Simulation summary

Ba2SnTe4 (P2_1, #4) by r²SCAN+rVV10 → conventional cell volume 558.9 Å³, number of atoms in the cell 14
BaMnSb (Pnma, #62) by PBE → unit-cell volume (Z = 4) 343.1 Å³
CuAuGa2O4 (P-6m2) by r2SCAN → unit cell volume 91.68 Å³, number of atoms in the cell 8
SrBa2Te3 (P-3m1, #164) by optB88-vdW → unit-cell volume 248.7 Å³, number of formula units Z 1